DFT results

Formula  Symmetry  System  Theory  Remark  Result  measured
GeTe₂  P6₃mc, #186  -  r²SCAN+rVV10  -  computed band gap Eg 0.00 eV  GeTe2 (amorphous): optical gap = 0.85 eV (film, as-deposited by vacuum evaporation, Tauc plot)
Cl₂H₂SrYb  P4mm, #99  -  r2SCAN  -  computed band gap Eg 0.53 eV  -
KCaFeBr5  C2/c  -  HSE06  -  magnitude of the largest Fe magnetic moment within atomic spheres 3.56 μB  -
RbCd2Zn2As3  P-4m2  -  r2SCAN  -  hole conductivity effective mass (directional harmonic mean) 0.479 m0  -
Cd₅SSeTe₃  Cm, #8  +3% (001) biaxial strain  PBE0  -  computed direct band gap 1.845 eV  -
monoclinic O₂Zr  -  O self-interstitial next to a Ta substitutional on Zr (Oᵢ–Ta_Zr)  HSE06  Ta_Zr–O_i(-2) is lower with its parts further apart  complex binding energy (n-type limit, EF = Ec, > 0 is attractive) 0.07 eV  -
Hf8C3N3S2  P-3m1  -  r2SCAN  -  ⟨V_Bader⟩(Hf) 11.8 Å^3; ⟨V_Bader⟩(C) 13.8 Å^3; ⟨V_Bader⟩(N) 12.4 Å^3; ⟨V_Bader⟩(S) 19.9 Å^3  -
wurtzite GaN  P6₃mc, #186  C substitutional on N next to a B substitutional on Ga (CN–BGa)  r2SCAN  -  complex binding energy (B_Ga⁰ + C_N⁰ ⇌ (B_Ga–C_N)⁰, > 0 is attractive) 0.40 eV  -
Bi4Ir6O19  I23  -  r2SCAN  -  cell volume per atom 12.6 Å^3/atom  -
Ba₄HfO₆  R3̄c, #167  -  r2SCAN  -  most intense Raman peak 78 cm^-1; % of total integrated Raman intensity in the dominant peak 28; Raman efficiency of the strongest peak 33 ×10⁻⁹ per cm per sr; differential Raman cross section per unit volume summed over all lines 120 ×10⁻⁹ per cm per sr; average electronic dielectric constant 4.01  -
MoS₈SnTi₂  P3m1, #156  -  LDA  doubtful: it includes the strain energy of another functional's geometry  heat of formation -1.00 eV per atom  -
Sc3Ni2Pd  P4/mmm  -  r2SCAN  -  heat of formation -0.61 eV per atom  -
Al₅Co₂Hf₂Pd  P4/mbm, #127  -  r2SCAN  -  g(EF) 0.34 per eV per atom  -
Ca₄N₄Ti  P1̄, #2  Li substitutional on Ca (LiCa), Wyckoff position 2i (0.26, 0.77, 0.52)  DD-RSH-CAM  -  (0/−1) level relative to the valence band maximum 0.82 eV; (0/−1) level's depth below the conduction band minimum 2.02 eV  -
Ni3VSeS3  R3m  -  r²SCAN + SOC  -  m_orb(Ni) for M ∥ c 0.054 μB; mL(Ni) with spins along the a direction 0.051 μB  -
BiMg₃Sb  P3m1, #156  -  r²SCAN and r²SCAN+rVV10  -  εs 27.1  -
GaS(0001) [P6₃/mmc]/Cu₂O(111) [Pn3̄m] heterojunction  -  -  r²SCAN+rVV10 with HSE06 band edges  -  valence band offset (film relative to the substrate) -0.953 eV; conduction band offset (film relative to the substrate) -0.628 eV  -
CLaMn₂Si₂Y  Cm, #8  -  r2SCAN  -  density of electronic states g(E) within roughly 0.2 eV on either side of the Fermi level 0.715 states/eV per atom  -
Al₂O₈Si₂Sr  C2/c, #15  holes  HSE06 + SOC  The holes are so heavy that they may hop rather than move in bands, which the calculation assumes  thermoelectric power at 600 K and a carrier density of 1e+18 cm⁻³ 777 μV K⁻¹; thermoelectric power at 600 K and a carrier density of 1e+19 cm⁻³ 579 μV K⁻¹; thermoelectric power at 600 K and a carrier density of 1e+20 cm⁻³ 380 μV K⁻¹; thermoelectric power at 600 K and a carrier density of 1e+21 cm⁻³ 180 μV K⁻¹  -
La₄MgSc  P4/mmm, #123  -  r2SCAN  -  interband part of Im ε(ω) at a photon energy of 3 eV 8.2; interband part of Im ε(ω) at a photon energy of 5 eV 3.5  -
Ge₃Li₂MnO₈  R3̄m, #166  -  r²SCAN+U  -  cell volume per atom 10.4 Å^3/atom  -
AuGaTe₂  P1, #1  -  rVV10  without LO-TO splitting  highest Γ-point phonon frequency 200 cm^-1  -
CaY₈  I4/mmm, #139  -  r2SCAN  -  total magnetic moment per atom 0.00 Bohr magnetons per atom  -
BiAsSe3  P21/m  -  r²SCAN+rVV10  has imaginary modes  min. phonon freq. (imag. as negative) -88 cm^-1; ω_max 252 cm^-1; frequency of the uppermost LO branch as q → 0 252 cm^-1  -